DFT results

| Compound | Space group | System | Method | Remark | Surface ionization energy [eV] |
|---|---|---|---|---|---|
| Ba3SrS4 | P4/mmm | (001) surface, ending in BaS over BaS and BaS, from the bulk band edges | r2SCAN+rVV10 | - | 4.54 |
| Cd₂Mn₃O₈(110) slab | C2/m | film thickness 10.0 Å | r2SCAN | not the ground state | 5.86 |
| TiVO₄(001) slab | C2/m | outermost layer O, subsurface O and Ti, from the bulk band edges | HSE06 | - | 6.97 |
| BeZnSn₂As₄(101) slab | I4̄2m | outermost layer half a plane of Sn, subsurface As, from the bulk band edges | HSE06 | - | 5.12 |
| Al₄GeO₈(201̄) slab | C2/m | outermost layer O, subsurface Al, from the bulk band edges | r2SCAN | - | 9.37 |
| Ba₂BiInSe₅(100) slab | Cmc2₁ | outermost layer half a plane of Ba₂BiInSe₅, subsurface Ba₂BiInSe₅, from the bulk band edges | HSE06 | - | 5.05 |
| Ca₂(O₂)F₂(100) slab | P2₁/m | - | r2SCAN+rVV10 | - | 5.47 |
| HgCdO₂(111̄) slab | C2/m | outermost layer O, subsurface HgCd, from the bulk band edges | r2SCAN | - | 5.52 |